1. Th2OSe3 [P-3m1]: r2SCAN+rVV10 cell volume V (12 atoms) 337.4 Å³
2. ZrTiPd2Si2 [P-4m2]: HSE cell volume V 105.0 Å³, number of formula units Z 1
3. Hf3ZrN [Pm-3m]: SevenNet-0 (machine-learned potential) cell volume V 94.96 Å³, number of formula units Z 1
4. MgHf2MnIr2Al2 [P-4m2]: r²SCAN cell volume V (8 atoms) 128.7 Å³
5. Cu3InGa2O6 [C2/m]: WC cell volume V 286.1 Å³, number of formula units Z 2
6. B-tantalum(V) oxide [C2/c]: PET-OMat-S (machine-learned potential) cell volume V 346.7 Å³, number of formula units Z 4, volume per atom 12.38 Å³
7. BaMgPt2In [I-4m2]: r²SCAN cell volume V 234.4 Å³, number of atoms in the cell 10
8. YCd4SbO4 [P4/mmm]: LDA cell volume V 171.9 Å³, number of formula units Z 1, volume per atom 17.19 Å³
9. FeSiB [Cmcm]: r²SCAN cell volume V (12 atoms) 119.6 Å³
10. zinc-blende gallium monoarsenide [F-43m]: GGA-PBE cell volume V (8 atoms) 189.9 Å³, volume per atom 23.74 Å³
11. Ni3Si5Bi [P3m1]: SevenNet-0 (machine-learned potential) cell volume V 139.1 Å³, number of atoms in the cell 9
12. Y3Ru2Tl [P4/mmm]: r²SCAN cell volume V 132.9 Å³, number of formula units Z 1
13. Tl3Cd2VF9 [P-3m1]: r2SCAN+U cell volume V 244.0 Å³, number of atoms in the cell 15
14. CoCuPt8 [Cmmm]: PET-OMat-S (machine-learned potential) cell volume V (20 atoms) 296.4 Å³, volume per atom 14.82 Å³
15. Ta5Pb [Cmmm]: PET-MAD-S 1.6 (machine-learned potential) cell volume V (Z = 2) 225.0 Å³
16. Ni5Ga2Sb [I4/mmm]: GGA-PBEsol cell volume V (16 atoms) 194.8 Å³
17. rock-salt lead monotelluride [Fm-3m]: r2SCAN+rVV10 cell volume V 274.5 Å³, number of formula units Z 4
18. TaWS4 [P-6m2]: optB88-vdW cell volume V 113.6 Å³, number of atoms in the cell 6
19. GaAlP2 [P3m1]: PET-OMat-S (machine-learned potential) cell volume V 250.7 Å³, number of formula units Z 3
20. SrTe2F11 [Ibam]: r²SCAN cell volume V (56 atoms) 969.4 Å³, volume per atom 17.31 Å³
21. SrTaVO6 [P21/c]: r²SCAN cell volume V (36 atoms) 500.0 Å³
22. GaIn3N4 [Pm]: GGA-PBE cell volume V 119.5 Å³, number of formula units Z 1
23. Zn4TeS3 [P-43m]: GGA-PBEsol cell volume V 174.0 Å³, number of formula units Z 1, volume per atom 21.75 Å³
24. Ba2ZrMnO6 [Fm-3m]: LDA+U (remark: not the ground state) cell volume V 507.4 Å³, number of atoms in the cell 40, volume per atom 12.68 Å³
25. V10AgAu [C2/m]: GGA-PBEsol cell volume V 326.1 Å³, number of atoms in the cell 24
26. disodium trititanate (Na2Ti3O7) [P21/m]: BLYP cell volume V (24 atoms) 306.2 Å³
27. Li4MgO3 [C2221]: r²SCAN cell volume V (32 atoms) 291.2 Å³
28. CdHg2Zn2Te5 [R3m]: Stillinger-Weber (force field) cell volume V (hexagonal axes, 30 atoms) 943.8 Å³
29. ZrOsSi [Pnma]: r²SCAN cell volume V 194.3 Å³, number of formula units Z 4
30. AgIn [Pm-3m]: PBE+D3 cell volume V (Z = 1) 41.95 Å³
31. Pb3SeTe2 [I4/mmm]: GGA-PBEsol cell volume V 381.6 Å³, number of formula units Z 2
32. Ca4AlGa3O10 [Fmm2]: MACE-MPA-0 (machine-learned potential) cell volume V (72 atoms) 905.0 Å³, volume per atom 12.57 Å³